Computed values

According to G₀W₀@r2SCAN, before the exciton, orthorhombic barium cadmium sulfide (Ba2CdS3) [#62] has a calculated G₀W₀ quasiparticle gap (excitonic effects neglected) of 3.69 eV.